Simulation summary

Crystal & Space group & Case & Functional & Electron effective mass [m_e] \\
\hline
CdSbO$_{2}$F & No. 11 & +1% strain applied along the [010] axis & rev-vdW-DF2 & 1.23 \\
C$_{15}$H$_{14}$BrN & No. 9 & - & r²SCAN+rVV10 & 25.00 \\
NaSmCl$_{4}$ & No. 2 & - & r²SCAN+rVV10 & 1.80 \\
CoFeAlO$_{4}$ & No. 91 & - & r²SCAN+U & 11.00 \\